DFT results

Task: estimate the DD-RSH-CAM result for Ge_Hf in HfGe2O6 (C2/c, #15) (remark: further charges may be stable).
Answer: transition level above valence band (+2/+1) 1.36 eV, transition level below conduction band (+2/+1) 6.78 eV, transition level above valence band (+1/0) 2.27 eV, transition level below conduction band (+1/0) 5.87 eV, transition level above valence band (0/-2) 6.53 eV and transition level below conduction band (0/-2) 1.61 eV

Task: estimate the HSE06 result for LaPd2SbAs (Cmcm, #63).
Answer: density of states within about 0.2 eV of the Fermi level 0.248 states/eV per atom

Q: What does HSE06 give for Si_O in lanthanum-silicon-oxygen glass (18.2 at.% La, 18.2 at.% Si and 63.6 at.% O) (mean over sites) (remark: this method failed its lab check; a learned potential made the glass)?
A: The transition level above valence band (+2/+1) is 4.08 eV, the transition level below conduction band (+2/+1) is 1.75 eV, the transition level above valence band (+1/0) is 3.45 eV, the transition level below conduction band (+1/0) is 2.39 eV, the transition level above valence band (0/-1) is 4.83 eV and the transition level below conduction band (0/-1) is 1.01 eV.

Q: What does PET-OMat-S (machine-learned potential) give for ordered Hf0.5Ti0.5GeO4 (Imm2, #44) (-0.75% biaxial strain in the (001) plane)?
A: The volume is 11 Å³ per atom.

Task: estimate the HSE06 result for Sr4Co5Pd3Sn2Ge6 (Fmm2, #42).
Answer: calculated band gap 0.0 eV

Task: estimate the GW (G₀W₀@PBEsol) result for Hf2S (P6_3/mmc, #194) (+1.5% biaxial strain in the (0001) plane).
Answer: calculated band gap 0.0 eV

Q: What does r2SCAN+U give for Sr4Cu2O7 (P2_1/c, #14)?
A: The lattice thermal conductivity along a at 300 K by the Boltzmann equation in r2SCAN+U is 4.34 W/(m K), the lattice thermal conductivity along b at 300 K by the Boltzmann equation in r2SCAN+U is 3.31 W/(m K), the lattice thermal conductivity along c at 300 K by the Boltzmann equation in r2SCAN+U is 3.57 W/(m K), the lattice thermal conductivity in its best direction at 300 K by the Boltzmann equation in r2SCAN+U is 4.43 W/(m K), the free path beyond which half of the heat is carried at 300 K by the Boltzmann equation in r2SCAN+U is 34.6 nm and the mean lattice thermal conductivity with one isotope of each element at 300 K by the Boltzmann equation in r2SCAN+U is 3.78 W/(m K).

Task: estimate the r2SCAN result for BaIr2In8 (C2/m).
Answer: states at the Fermi level 0.31 per eV per atom

Q: What does r2SCAN+rVV10 give for LiIn2GeSb (R3m, #160)?
A: The energy of formation is -0.3 eV per atom.

Q: What does PBEsol give for TlSiP (R3m, #160)?
A: The elastic constant C44 is 29.32 GPa, the Poisson's ratio (Hill average) is 0.274, the longitudinal speed of sound in a polycrystal is 4.262 km/s, the transverse speed of sound in a polycrystal is 2.378 km/s and the elastic Debye temperature is 272.0 K.

Q: What does r2SCAN give for ordered Mg0.5Zn1.5Cu (P6_3/mmc, #194)?
A: The reflectance (450 nm) is 75 %, the reflectance (550 nm) is 68 %, the reflectance (633 nm) is 70 % and the reflectance (650 nm) is 71 %.

Task: estimate the r2SCAN result for CaLaRh2N2 (P-4m2, #115).
Answer: mean Bader basin volume (Ca) 12.8 Å³, mean Bader basin volume (La) 20.2 Å³, mean Bader basin volume (Rh) 22.7 Å³ and mean Bader basin volume (N) 12.3 Å³

Task: estimate the SG4 result for Ti6MoCu (I4/mmm).
Answer: density of states within about 0.4 eV of the Fermi level 1.287 states/eV per atom

Q: What does r2SCAN+U give for ZnV2O4 (I4_1/a, #88) (at 300 K)?
A: The lattice thermal conductivity is 27 W/(m K), the isotopically pure lattice thermal conductivity is 27 W/(m K), the lattice thermal conductivity in 100 nm grains is 11 W/(m K), the lattice thermal diffusivity is 9.2 mm²/s, the isochoric heat capacity is 2.93 MJ/(m³ K) and the heat capacity weighted anharmonic linewidth percent of frequency is 0.89.

Q: What does r2SCAN give for a nearest-neighbor N_O–N_O pair in corundum (Al2O3)?
A: The lowest energy found relative to the nearest pair (charge -2, 3.79 Å apart) is -0.07 eV, the lowest energy found relative to the nearest pair (charge -2, 3.96 Å apart) is -0.17 eV and the lowest energy found relative to the nearest pair (charge -2, 4.34 Å apart) is -0.11 eV.

Task: estimate the r2SCAN+U result for BaUTaO6 (P-31c, #163).
Answer: electron density of states mass 12 m_e, effective density of conduction states at 300 K 1e+21 per cm³, distance to the next conduction band of its spin 0.00 eV, distance to the conduction bottom of the other spin 0.32 eV, hole density of states mass 25 m_e and effective density of valence states at 300 K 3.1e+21 per cm³